Computed values

compound & space group & system & functional & remark & result & measured \\
\hline
δ-cesium tin iodide & - & - & GGA-PBE & - & calculated band gap 2.08 eV & - \\
zinc telluride & P6$_{4}$22 & - & QSGW & - & calculated smallest direct gap 1.754 eV & ZnTe (zincblende, F-43m): band gap = 2.3 eV \\
NbN deposited on InGaP$_{2}$(110) & - & - & r2SCAN with HSE06 band edges & this method failed a lab check: a barrier's change between two contacts on one III–V crystal; this method failed a lab check: a barrier's change between two nitrides or other such compounds on Si or Ge & electron barrier 0.90 eV; hole barrier 0.83 eV & - \\
La$_{2}$Cu$_{3}$Si & Fmmm & - & r²SCAN & - & unscreened plasma energy of free electrons 2.98 eV; least unscreened plasma energy over polarisations 2.52 eV; lowest plasmon 12.62 eV; plasmonic quality −ε1/ε2 at 633 nm 0.52; sunlight absorbed by an opaque piece 40 %; daylight through a 10 nm film 38 % & - \\
SrHgAl$_{2}$Br$_{8}$ & R$\bar{3}$ & - & r2SCAN+rVV10 & - & energy above hull 66 meV/atom; cohesive energy 3.23 eV/atom; density 4.12 g/cm³; formation energy with spin-orbit coupling -1.383 eV/atom & - \\
LaYGa$_{2}$O$_{6}$ & Pmc2$_{1}$ & - & r²SCAN & - & formation energy -2.97 eV/atom & - \\
In$_{5}$GaSb$_{5}$As & P3m1 & ε$_{biax}$ = +1.5% in the (0001) plane & r²SCAN & doubtful: the gap is so narrow that the bands may be crossed or inverted & calculated band gap 0.06 eV & - \\
Li8GeO6 & P63cm & - & r²SCAN & - & percent change of axes for 1 percent of volume (a) 0.33; percent change of axes for 1 percent of volume (c) 0.34 & - \\
WSe2 on MoSe2 & - & - & r2SCAN+rVV10 with HSE06 band edges & - & electron barrier from the lower sheet into the upper 0.276 eV & - \\
bismuth monosulfide & P$\bar{3}$m1 & - & r2SCAN+rVV10 & - & states at Fermi level with spin-orbit coupling 0.08 per eV per atom & - \\
Ca$_{3}$Ir$_{2}$Ge$_{3}$ & Cmcm & - & r²SCAN & - & unscreened plasma energy of free electrons 3.04 eV; least unscreened plasma energy over polarisations 1.55 eV; lowest plasmon 14.75 eV; plasmonic quality −ε1/ε2 at 633 nm 0.02; sunlight absorbed by an opaque piece 46 %; daylight through a 10 nm film 36 % & - \\
SiC$_{2}$N$_{4}$(100) on top of SrPo(100) & - & - & r2SCAN+rVV10 with HSE06 band edges & - & valence offset (film less substrate) -2.22 eV; conduction offset (film less substrate) 1.85 eV & - \\